Computed values

wolframite-type ScTaO4 (space group P2/c); fully quasi-harmonic phonons in HSE06 (with r2SCAN's k-mesh correction); αV/3 (300 K, full QHA, HSE06) 4.3 10⁻⁶/K